Computed values

Crystal	Space group	Case	Functional	E_opt (lowest bright exciton, with any SOC correction) [eV]
Cs₃SbF₆	R3, No. 146	gap: G0W0	derived from HSE06, and from the Bethe-Salpeter equation (on r2SCAN's bands, from G0W0's gap), with any spin-orbit correction	5.71